RbTmMgTe3 in Cmcm was studied in r2SCAN+rVV10 (remark: 4f levels left out), where its energy above the hull (EAH) equals 7 meV per atom, its density equals 5.30 g cm⁻³ and its ΔEf with SOC equals -1.402 eV atom⁻¹.
Within HSE06, Vac_O in monoclinic zinc tungsten oxide (on the 4g position, fractional coordinates 0.28, 0.39, 0.06) (remark: further charges may be stable) is found to have a (1+/2+) level relative to the valence band maximum of 3.20 eV, a (1+/2+) level's depth below the conduction band minimum of 1.19 eV, a (0/1+) level relative to the valence band maximum of 3.47 eV, a (0/1+) level's depth below the conduction band minimum of 0.92 eV, a (2-/0) level relative to the valence band maximum of 4.11 eV and a (2-/0) level's depth below the conduction band minimum of 0.28 eV.
FeBa3S5 in Pnma, #62 (300 K) was studied in r2SCAN+rVV10, where its upper cut-off frequency enclosing 50% of the integrated spectral thermal conductivity κ(ω) for 100 nm grains equals 37 cm⁻¹ and its upper cut-off frequency enclosing 90% of the integrated spectral thermal conductivity κ(ω) for 100 nm grains equals 159 cm⁻¹.
a (010)-oriented IrGd3 surface in Pnma, #62 (terminated by Gd over GdIr) was studied in r²SCAN, where its WF equals 2.70 eV.
Within r2SCAN+rVV10, C8H10BaN2O7 in C2/c, #15 is found to have an energy above the hull (EAH) of 149 meV per atom, an E_coh of 4.99 eV atom⁻¹ and a density of 2.40 g cm⁻³.
Within r2SCAN+rVV10, a (11-20)-oriented CdHgTe2 surface in R3m, #160 is found to have a surface energy γ of 0.31 J m⁻².
Within r²SCAN, Ca2Pd3Ag in P63/mmc is found to have an unscreened plasma energy of the conduction electrons of 3.57 eV, a ħω of the lowest plasmon of 8.59 eV, a localised surface plasmon Q factor (−ε1/ε2) for 633 nm light of 0.13, a solar absorptance of an opaque sample of 42 %, a daylight transmittance of a 10 nm film of 29 % and a width of the hyperbolic region of 0.00 eV.
Within r2SCAN+rVV10, (C4H4N2)(C2I2F4) in P-1, #2 is found to have a calculated lowest direct energy gap with spin–orbit effects of 3.42 eV.
Within r²SCAN, Be2Ru in P6_3/mmc, #194 is found to have an ω_max of 798 cm⁻¹, a mean vibrational frequency of 401 cm⁻¹, a Debye temperature θD from the average phonon frequency of 770 K, a widest gap in the phonon density of states of 140 cm⁻¹, a vibrational energy at 0 K of 74.7 meV per atom and a heat capacity per unit mass at constant volume and 298 K of 0.454 J/g·K.
PtNiFeTa in Pmmm, #47 was studied in r²SCAN, where its Ta spin moment magnitude (with SOC) equals 0.24 μ_B and its Fe spin moment magnitude (with SOC) equals 2.41 μ_B.
α-hafnium oxyphosphate (300 K) was studied in r²SCAN, where its third- to second-order force ratio F3/F2 in percent at classical thermal displacements equals 13, its four-phonon percentage of the total scattering rate of heat-carrying phonons equals 15 and its coherence contribution to lattice thermal conductivity in percent equals 5.
CrAgCsCl6 in C2, #5 was studied in r2SCAN+U+rVV10, where its cesium electric field gradient (Vzz) equals -7.55 ×10²¹ V/m², its ηQ(Cs) equals 0.01, its Cs quadrupolar coupling constant CQ (absolute value) equals 0.626 MHz, its maximum cesium nuclear quadrupole resonance (NQR) frequency equals 0.134 MHz, its silver electric field gradient (Vzz) equals -11.1 ×10²¹ V/m² and its ηQ(Ag) equals 0.18.
ZrCuNaSe2S in C2/m, #12 was studied in r²SCAN, where its energy spacing of the two uppermost valence bands equals 0.24 eV.
Within r²SCAN, KBa2SrCrTiRu2O12 in R3m is found to have an enthalpy of formation of -2.41 eV atom⁻¹.
BiAu4Ag4 in I4/mmm, #139 was studied in r²SCAN, where its Bader volume averaged over Ag sites equals 17.0 Å^3, its Bader volume averaged over Au sites equals 19.7 Å^3 and its Bader volume averaged over Bi sites equals 22.1 Å^3.
Within r2SCAN+U, Ca2CoWO6 in P21/c (at 300 K) is found to have a frequency at which the normalised accumulated lattice thermal conductivity reaches 50% of 71 cm⁻¹ and a frequency at which the normalised accumulated lattice thermal conductivity reaches 90% of 208 cm⁻¹.